LaNi<sub>4</sub> [R-3m] / r²SCAN / unit cell volume (hexagonal axes, Z = 21): 1547 Å³
FeMn<sub>2</sub>Pt<sub>3</sub> [P3m1] / MACE-MPA-0 (machine-learned potential) (remark: not the ground state) / unit-cell volume (6 atoms): 86.94 Å³ / volume per atom: 14.49 Å³